DFT results

Formula & Symmetry & Method & Remark & Total magnetic moment [μB per formula unit] \\
\hline
UNi2SiC & Cmcm & DFT-r2SCAN & - & 0.00 \\
rhombohedral LiRuBi$_2$O$_6$ & No. 146 & DFT-HSE06 & not the ground state & 3.0 \\
triclinic Co$_2$Ni$_{13}$ & No. 2 & DFT-r2SCAN & - & 13.10 \\
tetragonal CaZn$_2$Ga$_2$ & No. 139 & DFT-r2SCAN & - & 0.00 \\